Sn4S5Se3 [Cm], Cm order with 46% unlike pairs | PBEsol0 (remark: doubtful: it includes the strain energy of another functional's geometry) | relative energy taking the Cm atomic ordering with 33% unlike-species pairs as zero -4.598 meV atom⁻¹